First-principles data

According to r²SCAN+D4, SiF4 in I-43m has a net magnetic moment of 0.00 μB per formula unit.

At the PBEsol level, ruthenium gold bismuth oxide (RuAuBi₂O₆) in R3, rhombohedral shows a magnetic moment of 0.27 μB/formula unit.